Simulation summary

| Crystal | Space group | Case | Theory | Remark | Result | lab value |
|---|---|---|---|---|---|---|
| Ca2FeGaO6 | #14 | V_O^0, oxygen chemical potential at its upper limit | r²SCAN+rVV10 | - | ΔE_f 1.7 eV | - |
| YAgTe2O8 | #82 | - | r2SCAN | - | Pugh's ductility index (B/G) 3.03; longitudinal sound velocity 4.85 km s⁻¹; shear sound velocity 2.32 km s⁻¹; mean sound speed 2.61 km s⁻¹; Θ_D 329 K; minimum lattice thermal conductivity 0.95 W/(m K) | - |
| WCoP2 | #194 | - | r2SCAN | - | real dielectric function ε_1(633 nm) 6.4; Im(ε) at 633 nm 20 | - |
| Rh3PtGe4 | #6 | - | r2SCAN | - | resistivity × MFP, worst axis 70.0 ×10⁻¹⁶ Ω m² | - |
| Ba2AuN2 | #15 | - | r2SCAN | - | density of states at the Fermi level with spin-orbit coupling 0.49 per eV per atom | - |
| a-Y40O60 | - | Bi_Y, avg. over sites | HSE06 | this method missed its lab check; a learned potential made the glass | vertical transition level (+2 → +1) relative to the valence band maximum 3.24 eV; vertical (Franck–Condon) +2 → +1 transition level below the CBM 1.95 eV; vertical transition level (+1 → +2) relative to the valence band maximum 0.19 eV; vertical (Franck–Condon) +1 → +2 transition level below the CBM 5.01 eV; vertical transition level (+1 → 0) relative to the valence band maximum 2.46 eV; vertical (Franck–Condon) +1 → 0 transition level below the CBM 2.73 eV | - |
| CaMg2Rh2 | #127 | - | r2SCAN | - | K_0 85 GPa | - |
| CuZn3Te4 | P-43m | +2% biaxial strain in the (110) plane, other dimensions held | HSE06 | doubtful: the k-mesh, or the interpolation on it, may be too coarse | density of states within about 0.2 eV of the Fermi energy 0.430 states/eV per atom | - |
| Cu2HfTeSe2 | C2/m | - | r2SCAN | - | E_above_hull 49 meV atom⁻¹; cohesive energy 4.34 eV/atom; calculated density 7.07 g/cm³; ΔE_f with SOC -0.760 eV/atom | - |
| CuZnHgBTe4 | #82 | - | r2SCAN | - | calculated energy band gap 0.6 eV | - |
| SrTl | #221 | - | r2SCAN | - | reflectance dip wavelength 530 nm; reflectivity at the bottom of the spectral dip 45 % | - |
| GaSbO4 | #65 | - | r2SCAN | - | electronic dielectric constant 4.09; ionic dielectric constant 8.00; optical index n 2.02; optical birefringence 0.134; normal-incidence reflectivity from ε_∞ 0.114; electronic polarisability 7.82 Å³ per formula unit | - |
| Ta8Ru3Zn | #123 | lattice parameters set to Zr8Ru3Zn values | BEEF-vdW | - | density of states within about 0.4 eV of the Fermi energy 1.029 states/eV per atom | - |
| K4BiPu3S8 | R-3m | - | r²SCAN+rVV10 | - | average volume of potassium atoms by Bader partitioning 20.9 Å³; average volume of bismuth atoms by Bader partitioning 22.3 Å³; average volume of plutonium atoms by Bader partitioning 20.8 Å³; average volume of sulfur atoms by Bader partitioning 32.5 Å³ | - |
| ordered Cd0.25Hg0.25Zn0.5S | #160 | - | MACE-MPA-0 (machine-learned potential) | - | softest optical mode frequency at q = 0 (negative if unstable) 30.77 1/cm | - |
| YNbO4 | P2/c | +1.2% uniaxial strain along [100] | CHGNet 0.3.0 (machine-learned potential) | without LO-TO splitting | highest optical phonon frequency at Γ 739 1/cm | unstrained YNbO4 (M fergusonite (monoclinic), C2/c): highest zone-centre phonon = 815 cm⁻¹ (powder, Raman-active modes only, Raman spectroscopy) |
| InN | #216 | - | r2SCAN | - | electron occupation of the 5s subshell per indium atom 0.8; centre of gravity of the occupied In 5s states with respect to the Fermi energy -5.61 eV; electron occupation of the 5p subshell per indium atom 1.0; centre of gravity of the occupied In 5p states with respect to the Fermi energy -3.32 eV; electron occupation of the 2p subshell per nitrogen atom 4.2; centre of gravity of the occupied N 2p states with respect to the Fermi energy -2.31 eV | - |
| Cs2NaLuF6 | Fm-3m | - | r²SCAN shifted to the HSE06 gap | - | zero-frequency electronic refractive index 1.49; electronic dielectric constant 2.23; index of refraction at 589 nm 1.50; ν_d 100; lowest photon energy with direct absorption coefficient α_dir ≥ 1 μm⁻¹ 9.16 eV; calculated optical absorption onset relative to E_g 0.12 eV | - |
| FeAl6 | Cmcm | - | r2SCAN | - | elastic constant C44 75.0 GPa; elastic constant C55 46.7 GPa; elastic constant C66 76.7 GPa | - |
| CoNi7 | #225 | (001)-plane biaxial strain: -1.5% | MACE-MPA-0 (machine-learned potential) | - | cell volume per atom 11 Å³ per atom | - |
| MgZnO2 | P3m1 | - | r²SCAN shifted to the HSE06 gap | - | lowest photon energy with direct absorption coefficient α_dir ≥ 1 μm⁻¹ 3.56 eV; calculated optical absorption onset relative to E_g 0.02 eV; lowest photon energy with direct absorption coefficient α_dir ≥ 10 μm⁻¹ 4.43 eV; linear absorption coefficient (direct transitions, 589 nm) 0.00 per μm; limiting efficiency of a 0.5-micrometre-thick solar cell based on the direct absorption spectrum 1.0 % | - |
| Cs2Bi3 | #69 | - | r²SCAN+rVV10 | - | interband part of Im ε(ω) at a photon energy of 0.5 eV 7.4; interband part of Im ε(ω) at a photon energy of 0.75 eV 11; interband part of Im ε(ω) at a photon energy of 1 eV 12; interband part of Im ε(ω) at a photon energy of 1.25 eV 8.8; interband part of Im ε(ω) at a photon energy of 1.5 eV 14; interband part of Im ε(ω) at a photon energy of 2 eV 6.2 | - |
| NaUSb2S6 | #146 | - | r²SCAN+rVV10 | - | hole effective mass in the ab plane 14 m_e; m*_h,∥c 50 m_e | - |
| α-ScO(OH) | #62 | - | derived from AMSET without the carriers' screening of phonons (r²SCAN's bands fitted to HSE06's, with spin-orbit coupling), and from the phonons' Boltzmann equation (r²SCAN) | - | maximum n-type thermoelectric figure of merit at 300 K using the computed κ_L 0.018 | - |
| Ta4Nb3Ni6 | R-3m | - | r2SCAN | - | reflectivity for light of wavelength 450 nm 57 %; reflectivity for light of wavelength 550 nm 55 %; reflectivity for light of wavelength 633 nm 60 %; reflectivity for light of wavelength 650 nm 61 % | - |
| Ca2RhAg3 | #166 | - | r2SCAN | - | density of states at the Fermi energy 0.36 per eV per atom | - |
| YPdGe2 | #166 | - | HSEsol | - | calculated energy band gap 0.0 eV | - |
| Zn2HfO4 | #55 | - | LDA | - | calculated E_g^dir 2.628 eV | - |
| ordered Hf0.75Zr0.25O2 | #1 | V_Zr | r²SCAN with HSE06 band edges | - | E(0/+1) - E_VBM 1.17 eV; E_CBM - E(0/+1) 4.61 eV; E(−1/0) - E_VBM 1.43 eV; E_CBM - E(−1/0) 4.35 eV; E(−2/−1) - E_VBM 1.66 eV; E_CBM - E(−2/−1) 4.12 eV | - |
| D022-TiGa3 | - | - | r2SCAN | - | K_0 113 GPa | - |
| CaIrO4 | P21 | (11-1) surface, ending in half a plane of O over O, O, O and Ca | r2SCAN | - | vacuum work function 6.2 eV | - |
| La4YS4 | #87 | - | r²SCAN+rVV10 | - | ΔH_f -2.1 eV/atom | - |